Computed values

PET-MAD, by classical dynamics predicts that Zr2Zn2In (space group Cmmm, No. 65) (temperature: 1200) has a mean linear thermal expansion from 300 K to 1200 K in dynamics under a universal potential of 14.8 10⁻⁶/K.